Calculated properties

Ni2CoGaO6 [R3, rhombohedral] was studied in DFT (PBEsol) (remark: another spin order may be lower), where its total spin moment equals 2.0 μB per formula unit.
Within r2SCAN+rVV10, SBr2 [Aea2] is found to have a total spin moment of 0.00 μB/formula unit.
Within DFT (PBE), Be2Ti3FeC [Fd-3m, cubic] is found to have a total magnetic moment per formula unit of 0.25 μB.
Within r2SCAN meta-GGA, Li3Si2 [I41/amd] is found to have a net magnetic moment of 0.00 μB per formula unit.
Cs2NaMoCl6 double perovskite was studied in r2SCAN+U+rVV10, where its net magnetic moment per formula unit equals 0.00 μB.
In4GeTe4 [Pa-3, cubic] was studied in r2SCAN+rVV10, where its magnetic moment equals 0.00 μB per formula unit.
Zr5VAu2 [P-4m2, tetragonal] was studied in r2SCAN meta-GGA (remark: not the ground state), where its total spin moment per formula unit equals 1.98 μB.
FeVO2F4 [P3_1, trigonal] was studied in PBE+U (remark: another spin order may be lower), where its net magnetic moment equals 1.66 μB per formula unit.
Within optB86b-vdW, PoSe3 [P2/m, monoclinic] is found to have a total spin moment per formula unit of 0.00 μB.
Mn2P3O10 [P21/m] was studied in r2SCAN+U, where its total magnetic moment equals 9.0 μB/formula unit.
Within r2SCAN meta-GGA, Mg3Cd2O5 [P21/m] is found to have a magnetic moment of 0.00 μB/formula unit.
Li2PbO2 [Fdd2, orthorhombic] was studied in HSE06 hybrid DFT, where its net magnetic moment equals 0.00 μB/formula unit.
Within DFT (PBE), FeCoCu [P3m1] (remark: another spin order may be lower) is found to have a total spin moment of 3.55 μB/formula unit.
PuO(CO3) [P6_3/mmc, hexagonal] was studied in r2SCAN meta-GGA, where its net magnetic moment equals 0.00 μB/formula unit.
IrNi4 [I4/m] was studied in HSE06 hybrid DFT, where its net moment equals 4.37 μB per formula unit.
MnPdNiGa [I-4m2, tetragonal] was studied in r2SCAN meta-GGA (remark: another spin order may be lower), where its total magnetic moment equals 4.51 μB per formula unit.